DFT-PBEsol run on La3Cu2Zn (space group P4/mmm) finished: conventional cell volume = 142.7 Å³, number of atoms in the cell = 6
DFT-PBE run on LiBa2AlGe2 (space group P-4m2) finished: conventional cell volume = 162.3 Å³, number of atoms in the cell = 6
DFT-PBEsol run on Hf2ZrGe2 (space group P4/mbm) finished: conventional cell volume = 185.3 Å³, number of formula units Z = 2, volume per atom = 18.53 Å³
r2SCAN+U run on Cu5F8 (space group C2/m) finished: conventional cell volume (Z = 2) = 310.7 Å³